tetragonal barium palladium arsenide BaPd2As4 in I4/mmm by r2SCAN => magnetization M 0.0 μB per atom
cubic Li-Mg-Pd-Sn compound LiMgPdSn in F-43m, (331)-oriented surface by r2SCAN+rVV10 => surface energy 1.1 J/m^2